compound  symmetry  system  theory  remark  result  measured
tetragonal LaMoN3  P4mm  -  r2SCAN meta-GGA  -  crystallographic density Dx 6.71 g/cm³; signed distance to the hull of all other phases (positive above) 20 meV per atom; cohesive energy 5.87 eV atom⁻¹; N(EF) 0.10 per eV per atom  -
GeSbSe glass (atomic ratio Ge:Sb:Se = 22:31:47)  -  -  r2SCAN+rVV10  a learned potential made the glass  mass density ρm 5.15 g/cm³  -
Li2MnH4  Cmmm  -  r2SCAN meta-GGA  -  crystallographic density Dx 1.78 g/cm³; signed distance to the hull of all other phases (positive above) 47 meV per atom; cohesive energy 2.49 eV atom⁻¹  -
monoclinic BaRh2BiSb  P21/m  -  r2SCAN meta-GGA  -  crystallographic density Dx 9.28 g/cm³  -
Ba5Co5O13Cl  C2/m  -  r2SCAN+U  -  crystallographic density Dx 5.95 g/cm³  -
monoclinic Na2AcLuSe4  P2/m  -  r2SCAN meta-GGA  -  crystallographic density Dx 5.732 g/cm³; ⟨dNN⟩ 2.942 angstrom; lattice parameter along the a axis 7.385 angstrom; unit-cell parameter b 4.275 angstrom; lattice parameter c 7.440 angstrom; ∠(a, c) of the conventional cell 109.6 degrees  -
Si–B–O–N glass (31.6 at.% Si, 8.9 at.% B, 25 at.% O and 34.5 at.% N)  -  -  r2SCAN+rVV10  a learned potential made the glass  dens. 2.610 g/cm³; modulus of elasticity in tension 147.541 GPa; average cation coordination number 3.733; average bond distance 1.654 angstrom; energy of formation from the elements -1.693 eV atom⁻¹  -
rock-salt GaTe  -  -  r2SCAN meta-GGA  -  crystallographic density Dx 6.52 g/cm³; signed distance to the hull of all other phases (positive above) 229 meV per atom; cohesive energy 2.77 eV atom⁻¹; N(EF) 0.37 per eV per atom  GaTe (monoclinic, C2/m): density 5.44 g/cm³
tetragonal Ag2GaO4  I41/a  -  r2SCAN meta-GGA  -  crystallographic density Dx 7.207 g/cm³; ⟨dNN⟩ 1.973 angstrom; lattice parameter along the a axis 5.512 angstrom; lattice parameter c 10.60 angstrom; mean interatomic distance between gallium and its 8 nearest neighbouring atoms 2.309 angstrom  -
cubic CeTh6HfO16  F-43m  -  r2SCAN meta-GGA  -  crystallographic density Dx 9.54 g/cm³; signed distance to the hull of all other phases (positive above) 46 meV per atom; cohesive energy 7.85 eV atom⁻¹  -
triclinic Mn8TiSi15O40  P-1  -  r2SCAN+U  -  crystallographic density Dx 4.06 g/cm³; signed distance to the hull of all other phases (positive above) 71 meV per atom  -
Mg2TiB6  P6/mmm  -  r2SCAN meta-GGA  -  crystallographic density Dx 3.23 g/cm³; signed distance to the hull of all other phases (positive above) 5 meV per atom; cohesive energy 5.52 eV atom⁻¹; N(EF) 0.15 per eV per atom  -
Zn–Mg–O glass (38 at.% Zn, 12 at.% Mg and 50 at.% O)  -  -  r2SCAN+rVV10  a learned potential made the glass  mass density ρm 4.88 g/cm³  -
monoclinic SrTa2Si4O14  Cm  -  r2SCAN meta-GGA  -  crystallographic density Dx 4.36 g/cm³; signed distance to the hull of all other phases (positive above) 32 meV per atom; cohesive energy 6.73 eV atom⁻¹  -
monoclinic AgSb3S6  P21/m  -  r2SCAN meta-GGA  -  crystallographic density Dx 4.64 g/cm³  -
cubic Mo3SeF24  Fm-3m  -  optB86b-vdW  -  crystallographic density Dx 2.69 g/cm³; signed distance to the hull of all other phases (positive above) 30 meV per atom  -
hexagonal K3Au4Te4  P63/mmc  -  r2SCAN meta-GGA  -  crystallographic density Dx 6.26 g/cm³; signed distance to the hull of all other phases (positive above) 34 meV per atom; cohesive energy 2.92 eV atom⁻¹; N(EF) 0.15 per eV per atom  -
amorphous Al60Ti20Sr13Hf7 oxide  -  -  r2SCAN+rVV10  a learned potential made the glass  dens. 4.055 g/cm³; modulus of elasticity in tension 118.538 GPa; average cation coordination number 5.254; average bond distance 2.017 angstrom; energy of formation from the elements -3.305 eV atom⁻¹  -
Si–Zr–La–O glass (27.9 at.% Si, 4 at.% Zr, 1.7 at.% La and 66.4 at.% O)  -  -  r2SCAN+rVV10  a learned potential made the glass  dens. 2.766 g/cm³; modulus of elasticity in tension 63.646 GPa; average cation coordination number 4.230; average bond distance 1.742 angstrom; energy of formation from the elements -3.070 eV atom⁻¹  -
triclinic ScTeI7  P-1  -  r2SCAN+rVV10  -  crystallographic density Dx 4.90 g/cm³; signed distance to the hull of all other phases (positive above) 3 meV per atom; cohesive energy 2.58 eV atom⁻¹  -
Zn4As2Br3  Pa-3  -  r2SCAN meta-GGA  -  crystallographic density Dx 5.05 g/cm³; signed distance to the hull of all other phases (positive above) 12 meV per atom; cohesive energy 2.36 eV atom⁻¹  -
Cd2ZnTe2S  Cmc21  -  r2SCAN+rVV10  -  crystallographic density Dx 5.57 g/cm³; signed distance to the hull of all other phases (positive above) 56 meV per atom; cohesive energy 2.68 eV atom⁻¹  -
trigonal ordered Mg0.2Zn0.8O  P3m1  -  r2SCAN meta-GGA  -  crystallographic density Dx 5.14 g/cm³; signed distance to the hull of all other phases (positive above) 22 meV per atom; cohesive energy 4.06 eV atom⁻¹  -
tetragonal La2Pt4ZnGa3  P-4m2  -  r2SCAN meta-GGA  elastically unstable  crystallographic density Dx 11.4 g/cm³  -
monoclinic SrCoO2F  P21/m  nonmagnetic calculation  r2SCAN+U  -  crystallographic density Dx 4.93 g/cm³  -
orthorhombic Cu2O(NO3)F  Fdd2  -  r2SCAN+rVV10  -  crystallographic density Dx 4.27 g/cm³; signed distance to the hull of all other phases (positive above) 92 meV per atom; cohesive energy 3.83 eV atom⁻¹  -
Rh5PdIn6  Cmmm  -  r2SCAN meta-GGA  elastically unstable  crystallographic density Dx 10.9 g/cm³  -
monoclinic ZnS2O7  P21/c  -  r2SCAN meta-GGA  -  crystallographic density Dx 2.76 g/cm³; signed distance to the hull of all other phases (positive above) 14 meV per atom; cohesive energy 4.15 eV atom⁻¹  -
trigonal ZnGa8V7O24  P-3m1  -  HSE06 hybrid DFT  -  crystallographic density Dx 5.49 g/cm³; signed distance to the hull of all other phases (positive above) 84 meV per atom  -
monoclinic La2RuSi2  C2/m  -  r2SCAN meta-GGA  -  crystallographic density Dx 6.30 g/cm³  -
tetragonal V4GaPb  P4/mmm  -  r2SCAN meta-GGA  -  crystallographic density Dx 8.791 g/cm³; ⟨dNN⟩ 2.611 angstrom; lattice parameter along the a axis 3.216 angstrom; lattice parameter c 8.779 angstrom; average nearest-neighbor distance at the 10-coordinate Pb site 2.888 angstrom  -
hexagonal ordered Sn0.5Ge0.25Si0.25  P63mc  -  r2SCAN meta-GGA  -  crystallographic density Dx 5.02 g/cm³; signed distance to the hull of all other phases (positive above) 94 meV per atom; cohesive energy 3.67 eV atom⁻¹  -